With r2SCAN, we obtain for AgYGe (F-43m, cubic) (at a temperature of 600 K) a cubic-to-harmonic force ratio in percent at classical thermal displacements of 23, a Γ_4ph as a percentage of Γ_total for heat-carrying phonons of 20 and a percentage of lattice thermal conductivity from wave-like tunnelling of 5.
Calculations on RhGeSbO6 (P-31c) with r2SCAN yield a valence-band hole effective mass within the ab plane of 4.0 mₑ and a hole effective mass along the c axis of 1.7 mₑ.
With MACE-MPA-0 (machine-learned potential), we obtain for Cd3ZnBe4Se8 (P1, triclinic) a ΔHf of -0.70 eV per atom.
Calculations on Co3Hf2Sc (P4/mmm, tetragonal) with r2SCAN (remark: metallic, and in good metals electrons carry most of the heat) yield a B/G ratio of 1.68, a compressional wave velocity of 4.91 km/s, a shear wave velocity of 2.83 km/s, a vm of 3.14 km/s, a θD of 373 K and a minimum lattice thermal conductivity κ_min of 0.93 W/mK.
Calculations on InMnNa2Cl6 (R3, rhombohedral) with r2SCAN+U+rVV10 yield a ΔHf of -1.62 eV per atom.
Calculations on the N_Se defect in CdAg2SiSe2S2 (C2, monoclinic) with r2SCAN with HSE06 band edges (remark: further charges may be stable) yield an unpaired electron number in the q = 0 state of 1 and an unpaired electron number in the q = -1 state of 0.00.
Calculations on cubic V3Si(111) on hexagonal InGaO3(0001) with r2SCAN+rVV10 yield a shortest interatomic distance across the interface of 1.80 Å and an interfacial dipole shift of -0.52 eV.
With r2SCAN with HSE06 band edges, we obtain for a substitutional dysprosium impurity at the copper site in CuGa2AsSe2 (I-4m2) (in the growth that favours it most) (remark: further charges may be stable) a formation energy at the VBM for charge state +2 of 1.33 eV, a formation energy at the VBM for charge state +1 of 2.18 eV and a formation energy at the VBM for charge state 0 of 3.05 eV.
With r2SCAN, we obtain for InMg5La6 (Cmmm, orthorhombic) a shear modulus of elasticity of 20.4 GPa, an E of 51.4 GPa, a Poisson ratio of 0.26, a ρ of 4.72 g/cm^3, a bulk modulus (K) of 36.0 GPa and a universal elastic anisotropy (AU) of 3.1.
With r2SCAN, we obtain for Pd4In (Imma) (on the lattice of Au4In) an average nearest-neighbor distance of 2.845 Å and an avg. 1NN shell distance (Pd site) of 2.990 Å.
Calculations on GaMnInF6 (P312, trigonal) (under biaxial strain of +3% in the (0001) plane, other dimensions fixed) with PBEsol (remark: without LO-TO splitting) yield an ω_max(Γ) of 472 cm-1.
With HSE06, we obtain for IrRbCs2O6 (Fm-3m, cubic) a calculated minimum vertical band gap of 1.457 eV.
With r2SCAN, we obtain for ordered Mg0.25Zn0.75Pt (I4/mmm, tetragonal) (remark: metallic, and in good metals electrons carry most of the heat) a B/G ratio of 2.53, a compressional wave velocity of 4.37 km/s, a shear wave velocity of 2.22 km/s, a vm of 2.49 km/s, a θD of 304 K and a minimum lattice thermal conductivity κ_min of 0.83 W/mK.
With EAM (force field), we obtain for W5Ti3 (Cmmm, orthorhombic) a G_Hill of 109.7 GPa, a Hill-averaged Young's modulus of 284.1 GPa, a ν (Hill average) of 0.295, a polycrystalline longitudinal sound velocity of 5.305 km/s, a polycrystalline transverse sound velocity of 2.861 km/s and an elastic Debye temperature θD of 373.8 K.
With PBEsol+D3(BJ), we obtain for InCu4Ca (F-43m, cubic) a calculated band gap Eg of 0.00 eV.
With r2SCAN+U, we obtain for CoAg3F6 (P21/c, monoclinic) an energy above the ground-state hull of 0.0 meV/atom and a ρ of 6.03 g/cm^3.